formula, functional, shortest distance across [Å], interface dipole [eV]
Pm-3m LaZn(111) on R-3m KPrTe2(0001), r2SCAN+rVV10, 3.20, 1.65